Computed values

alpha-ferric oxide [R-3c]; r2SCAN+rVV10; unit cell volume (hexagonal axes, Z = 6): 296.7 Å³; volume per atom: 9.890 Å³